compound & space group & method & remark & E$_f$ [eV per atom] \\
\hline
Mn-Fe-Pd-Pt compound MnFe$_3$PdPt$_5$ & Pmm2 & MACE-MPA-0 (machine-learned potential) & not the ground state & -0.2 \\
Co$_3$RuSb$_8$ (cobalt ruthenium antimonide) & P2/m & r2SCAN & - & -0.1 \\
Cu-Au-Zn compound Cu$_5$Au$_3$Zn$_3$ & Cm & r2SCAN & - & -0.1 \\
CsBi$_3$Se$_5$ (cesium bismuth selenide) & Pnma & r2SCAN & - & -0.7 \\
F$_6$Hg$_3$Se$_2$Zr & P$\bar{3}$m1 & r2SCAN & - & -2.3 \\
ZnPdO$_3$ (zinc palladium oxide) & R3c & r2SCAN+rVV10 & - & -1.0 \\
ScHfNb$_2$C$_4$ (scandium hafnium niobium carbide) & R3m & r2SCAN & - & -0.8 \\
SrAg$_2$S$_2$ (strontium silver sulfide) & C2/c & SevenNet-l3i5 (machine-learned potential) & - & -0.9 \\
Ag-Co compound AgCo$_8$ & I4/mmm & PBEsol & - & 0.2 \\
GeLiO$_5$U & C2/c & r2SCAN+U & - & -2.7 \\
Mg-Zn-Ga compound MgZn$_2$Ga$_8$ & C2/m & r2SCAN & - & 0.1 \\
Pt-Cu compound Pt$_3$Cu & I4/mmm & HSE06 & doubtful: it includes the strain energy of another functional's geometry & -0.1 \\
ScPt2Al & Fm-3m & r2SCAN & - & -1.2 \\
AlBiSe (aluminum bismuth selenide) & P2$_1$/m & r2SCAN & doubtful: it includes the strain energy of another functional's geometry & -0.5 \\
Pt-Cu-Al compound Pt$_2$CuAl & P4/mmm & TM & - & -0.7 \\
TiFe6Al5 & C2/m & r2SCAN & - & -0.2 \\
Ca-Ag-Ga-Al compound CaAg$_2$GaAl & Imm2 & r2SCAN & - & -0.3 \\
RbAg$_3$ZrS$_4$ (rubidium silver zirconium sulfide) & P$\bar{4}$3m & r2SCAN+rVV10 & - & -0.9 \\
Ca$_2$CrAs$_3$ (calcium chromium arsenide) & P$\bar{1}$ & AM05 & doubtful: it includes the strain energy of another functional's geometry & -0.7 \\
Mg-Ti-Ir compound Mg$_3$TiIr$_2$ & Fd$\bar{3}$m & r2SCAN & - & -0.6 \\
B$_6$Sc$_3$Si & Cmcm & r2SCAN & - & -0.7 \\
Cm$_2$SeS & R$\bar{3}$m & r2SCAN & - & -2.0 \\
B$_3$N$_2$P & P3m1 & r2SCAN & - & -0.5 \\
Cd$_5$S$_4$Se & Imm2 & r2SCAN+rVV10 & doubtful: it includes the strain energy of another functional's geometry & -0.8 \\